DFT results

DFT-LDA gives CrSeBr [C2/m] (remark: another spin order may be lower) a net moment per formula unit of 3.0 μB.
DFT (r2SCAN) predicts that Cs3KRu2O8 [P-3m1] has a M_tot per f.u. of 0.00 μ_B.
hybrid DFT (HSE06) predicts that cubic TaGaBa₂O₆ [Fm-3m, cubic] has a total spin moment of 0.00 μB per formula unit.
DFT (r2SCAN) predicts that NdW2O7 [I4/mmm] (remark: 4f moments left out) has a total magnetic moment of 0.00 μB per formula unit.
DFT (PBE) gives RbSm2CuSe4 [Cmcm] (remark: 4f moments left out) a total magnetic moment per formula unit of 0.00 μB.
DFT (r2SCAN) predicts that TiFe2Ni9 [P4/mmm] has a net magnetic moment of 10.85 μB/formula unit.
r2SCAN+rVV10 gives triclinic Co₂Y₂Se₅ [P-1, triclinic] a magnetic moment of 0.00 μB/formula unit.
HSE06+D3 predicts that orthorhombic SnZrO₄ [Cmmm, orthorhombic] has a magnetic moment of 0.00 μB/formula unit.
DFT (PBEsol) gives distorted inverse spinel lithium copper vanadate (remark: other calculations of this phase find no net moment) a total magnetic moment of 1.00 μB per formula unit.
DFT (r2SCAN) gives hexagonal Rh₃B [P6₃22, hexagonal] a magnetic moment per formula unit of 0.00 μB.
DFT (r2SCAN) predicts that rhombohedral Gd₄Rb₃CsS₈ [R-3m, rhombohedral] (remark: another spin order may be lower) has a total spin moment per formula unit of 28.0 μB.
r2SCAN+U+rVV10 predicts that trigonal RbGeVBr₆ [P312, trigonal] has a magnetic moment of 2.00 μB per formula unit.
DFT (r2SCAN) gives monoclinic lithium perrhenate [C2/m, monoclinic] a net moment per formula unit of 0.00 μB.
DFT (PBEsol) gives tetragonal NdSbTe [P4/nmm, tetragonal] (remark: 4f moments left out) a magnetic moment per formula unit of 0.00 μB.
DFT (r2SCAN) gives L12 NiPt₃ [Pm-3m, cubic] (remark: other calculations of this phase find no net moment) a total magnetic moment of 1.78 μB per formula unit.
DFT (PBE) predicts that orthorhombic YSeI [Pmmn, orthorhombic] has a net moment of 0.00 μB/formula unit.
DFT (r2SCAN) predicts that Ti6Mn6Co3Ga2Si [P-3m1] has a magnetic moment per formula unit of 4.97 μB.
WC predicts that cubic Ru₄CrNb₃ [Im-3m, cubic] (remark: another spin order may be lower) has a net magnetic moment of 3.74 μB per formula unit.
r2SCAN+U predicts that rhombohedral FeSnB₂O₆ [R-3, rhombohedral] has a net moment of 0.00 μB/formula unit.
DFT (PBE) predicts that cubic Al₈Ga₈Co₇Hf₆ [Fm-3m, cubic] has a magnetic moment of 0.03 μB/formula unit.
DFT (r2SCAN) gives orthorhombic FeNiSb₂O₈ [Cmmm, orthorhombic] (remark: doubtful; another spin order may be lower) a magnetic moment per formula unit of 4.48 μB.
DFT (PBEsol) predicts that C49 titanium disilicide has a total magnetic moment per formula unit of 0.00 μB.
DFT (r2SCAN) predicts that orthorhombic IrMn₂O₄ [Cmmm, orthorhombic] (remark: another spin order may be lower) has a net moment per formula unit of 9.00 μB.
DFT (r2SCAN) gives ZrPdSb [Pnma] a total spin moment of 0.00 μB/formula unit.
DFT (r2SCAN) predicts that orthorhombic Cd₂Pt₂Ca₁₃ [Immm, orthorhombic] has a total moment μ_tot of 0.00 μB per formula unit.
r2SCAN+rVV10 gives trigonal Bi₄Pt₃Se₂ [P31m, trigonal] a net magnetic moment of 0.00 μB/formula unit.
DFT-LDA predicts that orthorhombic iron monoboride [Cmcm, orthorhombic] has a total spin moment of 0.00 μB/formula unit.
r2SCAN+rVV10 predicts that trigonal Ti₅Na₄O₁₂ has a total spin moment of 0.00 μB/formula unit.
HSEsol predicts that orthorhombic Ni₅Cr [Cmmm, orthorhombic] (remark: doubtful: the cell isn't fully relaxed) has a magnetic moment of 7.37 μB/formula unit.
hybrid DFT (HSE06) gives FeMn3Pd3 [P1] a magnetic moment of 0.00 μB per formula unit.
hybrid DFT (HSE06) predicts that orthorhombic trititanium pentoxide [Cmcm, orthorhombic] has a magnetic moment of 2.0 μB/formula unit.
DFT (PBEsol) predicts that rhombohedral FeScO₃ [R-3, rhombohedral] has a total spin moment of 0.00 μB/formula unit.